DFT results

According to optB86b-vdW, rhombohedral Sb has a unit cell volume (hexagonal axes) of 186.1 Å³ and a number of atoms in the cell of 6. At the SevenNet-0 (machine-learned potential) level, Sb5GaN4As2 (space group P31m) shows a conventional cell volume (12 atoms) of 258.3 Å³. According to r2SCAN meta-GGA, V3C2 (space group Cmcm) has a unit-cell volume (20 atoms) of 194.0 Å³ and a volume per atom of 9.698 Å³. According to DFT-LDA, NbAg4 (space group I4/m) has a unit cell volume (Z = 2) of 163.1 Å³. At the HSE06 hybrid DFT level, Sr2BiSbO6 (space group R-3) shows a unit cell volume (hexagonal axes, 30 atoms) of 443.6 Å³. According to HSE06 hybrid DFT, BaLaSiGe (space group Cmc21) has a unit-cell volume (16 atoms) of 473.1 Å³ and a volume per atom of 29.57 Å³. According to rev-vdW-DF2, Tl2PdClBr3 (space group Amm2) has a volume of the conventional unit cell of 468.8 Å³, a number of formula units Z of 2 and a volume per atom of 33.48 Å³. According to r2SCAN+D3(BJ), Sb8S9 (space group R-3m) has a cell volume V (hexagonal axes, Z = 3) of 1283 Å³. According to PET-MAD-S 1.6 (machine-learned potential), CsInS2 (space group C2/c) has a cell volume V of 556.1 Å³ and a number of atoms in the cell of 16. According to r2SCAN meta-GGA, SnPbSi4CGe5 (space group R3) has a conventional cell volume (hexagonal axes) of 770.4 Å³ and a number of atoms in the cell of 36. At the DFT (PBEsol) level, In2AlGaTe6 (space group P1) shows a unit-cell volume of 329.2 Å³ and a number of formula units Z of 1. At the DFT (PBE) level, hexagonal close-packed Y shows a volume of the conventional unit cell (2 atoms) of 65.43 Å³ and a volume per atom of 32.71 Å³. According to r2SCAN+rVV10, Cu3MoTe4 (space group P-43m) has a cell volume V (8 atoms) of 202.2 Å³. At the r2SCAN meta-GGA level, La6IrAu2 (space group P21/c) shows a conventional cell volume (18 atoms) of 588.8 Å³ and a volume per atom of 32.71 Å³. According to r2SCAN meta-GGA, CaZrP (space group P4/nmm) has a unit cell volume (6 atoms) of 132.6 Å³ and a volume per atom of 22.09 Å³. According to DFT (PBEsol), CdZnSeTe (space group R3m) has a unit cell volume (hexagonal axes, 12 atoms) of 334.3 Å³.